Calculated properties

We ran PBEsol with spin–orbit coupling on BaAuGe3 (space group I4mm, No. 107) and found that its λ_e-ph is 0.36, its relative contribution of the three lowest phonon branches to λ is 23 %, its T_c is 0.00 K, its anisotropic superconducting transition temperature is 0.10 K, its γ (with electron-phonon mass enhancement) is 4.0 mJ/(K² mol of formula units) and its N(E_F) for both spins is 0.25 per eV per atom.

When Y3In5 (space group Cmcm, No. 63) is calculated with r²SCAN, the λ_e-ph is 0.38, the relative contribution of the three lowest phonon branches to λ is 16 %, the T_c is 0.11 K, the anisotropic superconducting transition temperature is 0.12 K, the Tc (McMillan) is 0.13 K and the T_c^AD is 0.13 K.

We ran GGA-PBEsol on fcc cobalt and found that its electron-phonon coupling strength in the minority spin channel is 0.80 and its spin-resolved λ_tr for the minority channel is 0.94.

We ran r²SCAN on YNiGa4 (space group Cmcm, No. 63) and found that its λ_e-ph is 0.45, its relative contribution of the three lowest phonon branches to λ is 19 %, its T_c is 0.57 K, its anisotropic superconducting transition temperature is 0.66 K, its Tc (McMillan) is 0.66 K and its T_c^AD is 0.67 K.